{"compound": "Hf3Si2 on Si(001), with segregated H", "method": "r2SCAN with HSE06 band edges", "remark": "this method failed its lab check", "n-type Schottky barrier height [eV]": 0.23, "p-type Schottky barrier height [eV]": 0.89}
{"compound": "TiN (001)/Ca-terminated CaZrO3 (010) (orthorhombic perovskite type) stack", "method": "r2SCAN+rVV10 with HSE06 band edges", "n-type Schottky barrier height [eV]": 0.74}